{"compound": "C₅Ge₃Si₆", "space_group": "R3m, No. 160", "system": "3 GPa", "method": "rev-vdW-DF2", "volume [Å^3/atom]": 12.7}
{"compound": "Mg2NiO4", "space_group": "Imma", "method": "r2SCAN+U", "K0 [GPa]": 160}